Simulation summary

crystal & symmetry & system & theory & result \\
\hline
La$_{3}$Y$_{5}$O$_{12}$ & P1, #1 & - & r2SCAN & vibrational frequency with the highest IR intensity 284 cm-1; IR intensity of the most intense mode 1435 km/mol; total integrated IR intensity 17504 km/mol; highest polar LO phonon frequency 590 cm-1 \\
Ag13Al3 & Amm2 & - & r2SCAN & formation energy -0.02 eV/atom \\
MgTaRuIr & F$\bar{4}$3m, #216 & - & PET-OMAD-S (machine-learned potential) & formation energy -0.50 eV/atom \\
MgHg2CdTe4 & I-4 & (110) surface & r2SCAN & surface energy γ 0.23 J/m2 \\